Computed values

r2SCAN with spin–orbit coupling predicts that W2MoTe4Se2 (P3m1, trigonal) has a conduction spin splitting of 18 meV.